First-principles data

high-temperature clinoenstatite (MgSiO$_3$) in C2/c, P$_{Si}$ center | HSE06 | transition level above valence band (+1/-1) 5.06 eV | transition level below conduction band (+1/-1) 1.52 eV